With r2SCAN with independent particles and HSE06's gap, where absorption reaches 1 per μm, we obtain for ordered Mg0.5Hg0.5O (R-3m) (remark: by direct transitions alone, 0.70 eV above the indirect gap) a photon energy at which the absorption coefficient reaches 1 μm⁻¹ of 4.00 eV.